formula, space group, functional, result
SrInSnH, P3m1, PBEsol, cell volume V 94.61 Å³; number of formula units Z 1
HfPtGe, Pnma, r2SCAN, cell volume V (12 atoms) 201.5 Å³
3R-CuAlO₂, -, PBE+U, cell volume V (hexagonal axes) 124.4 Å³; number of atoms in the cell 12; volume per atom 10.37 Å³
Ba₂Se₃, "I4₁md, #109", r2SCAN, cell volume V (20 atoms) 650.8 Å³; volume per atom 32.54 Å³